DFT results

With r2SCAN, we obtain for a (101)-oriented orthorhombic Fe4Tm3Ge4 surface in Immm (outermost layer half a plane of Tm, subsurface Tm and Ge) a workfunction of 3.2 eV.

With r2SCAN, we obtain for a (111)-oriented tetragonal AlZn2Hf surface in P4/mmm a workfunction of 4.2 eV.